Computed values

KCsF₂ (space group P4/mmm) | PBE+D3 | conventional cell volume: 97.88 Å³ | number of formula units Z: 1
PdAgNb₄ (space group Cmmm) | N12 | cell volume: 202.9 Å³ | number of atoms in the cell: 12
pyrite-type SnO₂ | PET-OMat-S+D3(BJ) (machine-learned potential) | conventional cell volume: 136.3 Å³ | number of formula units Z: 4
Zr3Li3Cu2 (space group P-62m) | PBEsol | unit cell volume (Z = 1): 144.5 Å³
WHfBaO₆ (space group P1̄) | r2SCAN | unit-cell volume (72 atoms): 1050 Å³
zincblende SnGe | LDA | cell volume: 222.3 Å³ | number of formula units Z: 4 | volume per atom: 27.78 Å³
FeGa4 (space group Im-3m) | PBE+rVV10L (remark: doubtful) | unit-cell volume (10 atoms): 169.2 Å³ | volume per atom: 16.92 Å³
Pb2Cl5F (space group I4mm) | HSE06 | unit cell volume: 564.3 Å³ | number of formula units Z: 2
cristobalite-like BPO₄ | r2SCAN | volume of the conventional unit cell (Z = 2): 126.3 Å³
InSbSTe₂ (space group R3m) | PET-OMat-S+D3(BJ) (machine-learned potential) | cell volume V (hexagonal axes, 15 atoms): 424.7 Å³
AgLi₂AsSeS₃ (space group Cm) | r2SCAN | cell volume: 348.1 Å³ | number of atoms in the cell: 16
LiK₅As₂ (space group R3̄m) | MACE-MPA-0 (machine-learned potential) | unit cell volume (hexagonal axes): 796.4 Å³ | number of formula units Z: 3
antifluorite Be₂Si | r2SCAN | conventional cell volume (12 atoms): 147.5 Å³
GaPd (space group Pm3̄m) | TM | volume of the conventional unit cell (2 atoms): 29.04 Å³
Sc₃Ge₆SbTe₁₂ (space group C2/m) | r²SCAN+rVV10 | conventional cell volume (Z = 2): 1280 Å³ | volume per atom: 29.08 Å³
OsOBr₂ (space group Immm) | r²SCAN+D3(BJ) | cell volume V: 167.6 Å³ | number of formula units Z: 2